| crystal | symmetry | theory | result |
|---|---|---|---|
| GaIn₃TeS₃ | Pm | r2SCAN meta-GGA | cell volume 209.4 Å³; number of formula units Z 1; volume per atom 26.18 Å³ |
| LiMnCrF6 | R3 | DFT (PBE) | cell volume (hexagonal axes, Z = 3) 334.5 Å³ |